Calculated properties

At the RPBE level, Al4As3P (space group P-43m) shows a volume of the unit cell of 186.4 Å³, a number of formula units Z of 1 and a volume per atom of 23.30 Å³.
According to r2SCAN, HfSrSe3 (space group Amm2) has a unit-cell volume of 284.2 Å³, a number of formula units Z of 2 and a volume per atom of 28.42 Å³.
According to r2SCAN+rVV10, MnAg2Se3S (space group Pc) has a unit-cell volume (Z = 10) of 1559 Å³.
According to PBE+D3(BJ), Ir2Se3Te (space group P3m1) has a unit cell volume of 126.3 Å³ and a number of formula units Z of 1.